PET-OMat-S+D3(BJ) (machine-learned potential) gives monoclinic SnPtS3Se in Pm a volume of the unit cell of 123.5 Å³, a number of atoms in the cell of 6 and a volume per atom of 20.59 Å³.
r²SCAN+rVV10 predicts that tetragonal ZnBe4Te5 in I-4m2 has a volume of the unit cell of 469.8 Å³ and a number of formula units Z of 2.
DFT-HSE06 predicts that trigonal RbKPdC2 in P3m1 has a volume of the unit cell of 128.4 Å³ and a number of atoms in the cell of 5.
HSE06+D3 gives orthorhombic nitrosyl chloride in Pnma a volume of the unit cell (12 atoms) of 242.3 Å³.
DFT-r2SCAN predicts that orthorhombic TiWCo4Ru2Al4 in Pmm2 has a volume of the unit cell (Z = 1) of 152.6 Å³ and a volume per atom of 12.71 Å³.
HSEsol predicts that hexagonal Zr3Ag3Cu2 in P-62m has a volume of the unit cell (8 atoms) of 142.5 Å³.
DFT-r2SCAN predicts that NbW3Co4Ge4 in Pm has a volume of the unit cell of 160.0 Å³ and a number of atoms in the cell of 12.
DFT-PBEsol gives FeTe2O5Br in P21/c a volume of the unit cell (Z = 8) of 1179 Å³.
MACE-MPA-0 (machine-learned potential) predicts that Mg3CdGe8 in R-3m has a volume of the unit cell (hexagonal axes) of 777.1 Å³, a number of formula units Z of 3 and a volume per atom of 21.59 Å³.
DFT-r2SCAN gives wurtzite GaP in P63mc a volume of the unit cell (Z = 2) of 81.04 Å³.
OFR2 gives cubic Sc3Sn in Pm-3m a volume of the unit cell of 89.89 Å³, a number of formula units Z of 1 and a volume per atom of 22.47 Å³.
mBEEF gives tetragonal Y2LuInO in P4/mmm a volume of the unit cell of 107.0 Å³ and a number of atoms in the cell of 5.
DFT-r2SCAN gives monoclinic CrNiC in P21/m a volume of the unit cell (Z = 4) of 112.0 Å³.
DFT-r2SCAN predicts that rhombohedral BaSr(CO3)2 in R-3c has a volume of the unit cell (hexagonal axes) of 932.4 Å³ and a number of atoms in the cell of 60.
DFT-HSE06 predicts that Al5As3Se3 in Pmm2 has a volume of the unit cell (11 atoms) of 265.9 Å³.
DFT-r2SCAN predicts that monoclinic Pt2SeBr2 in C2/c has a volume of the unit cell of 508.8 Å³ and a number of atoms in the cell of 20.
MACE-MPA-0+D3(BJ) (machine-learned potential) predicts that carbon dioxide phase III has a volume of the unit cell (12 atoms) of 202.1 Å³.
DFT-r2SCAN predicts that C15 TiCo2 has a volume of the unit cell (Z = 8) of 284.6 Å³ and a volume per atom of 11.86 Å³.
r²SCAN+rVV10 gives orthorhombic HfSnSe3 in Pnma a volume of the unit cell of 536.8 Å³ and a number of atoms in the cell of 20.
DFT-r2SCAN predicts that trigonal Mn2Co3Al in P-3m1 has a volume of the unit cell of 68.16 Å³, a number of formula units Z of 1 and a volume per atom of 11.36 Å³.
PET-OMat-S (machine-learned potential) predicts that monoclinic PtCoMn4 in P21/m has a volume of the unit cell of 150.1 Å³ and a number of formula units Z of 2.
DFT-r2SCAN predicts that tetragonal silver indium telluride in I-42d has a volume of the unit cell (16 atoms) of 545.5 Å³.
SOGGA predicts that cubic HfAg4Zn in F-43m has a volume of the unit cell (Z = 4) of 417.4 Å³.
DFT-r2SCAN predicts that tetragonal HfTiCoIn in P4mm has a volume of the unit cell of 69.84 Å³ and a number of atoms in the cell of 4.
DFT-PBEsol gives ScMgAl in Imma a volume of the unit cell of 240.1 Å³ and a number of formula units Z of 4.
r²SCAN+rVV10 predicts that orthorhombic K3Cu2Cl6 in Immm has a volume of the unit cell (Z = 2) of 541.6 Å³.
PET-OMAD-S (machine-learned potential) gives MgZnTe2 in I-42d a volume of the unit cell of 489.4 Å³, a number of atoms in the cell of 16 and a volume per atom of 30.59 Å³.
RPBE gives B2 NbRu a volume of the unit cell (2 atoms) of 32.38 Å³.
DFT-PBEsol gives hexagonal RbLuS2 in P63/mmc a volume of the unit cell of 202.2 Å³ and a number of atoms in the cell of 8.
DFT-PBEsol predicts that Sc4PTe4 in C2/m has a volume of the unit cell (Z = 2) of 444.2 Å³.
PET-OMat-S (machine-learned potential) gives monoclinic CsAuTe3 in C2/c a volume of the unit cell of 810.9 Å³ and a number of atoms in the cell of 20.
SCAN+rVV10 gives hexagonal zinc nitride in P63/mmc a volume of the unit cell of 115.2 Å³ and a number of formula units Z of 2.